Calculated properties

According to mBEEF, Au4 Ga1 La2 Sn1 Zn2 in C222 has a unit-cell volume of 428.8 Å³ and a number of formula units Z of 2.
According to r²SCAN, Cd1 O2 Zn1 in R3m has a cell volume V (hexagonal axes, 12 atoms) of 166.7 Å³.